crystal  symmetry  theory  result
Mg2PtAu4  I4/mmm  DFT (r2SCAN)  unit cell volume (Z = 2) 254.4 Å³
CuAu-type NaBi  -  r²SCAN+rVV10  unit cell volume 55.46 Å³; number of atoms in the cell 2; volume per atom 27.73 Å³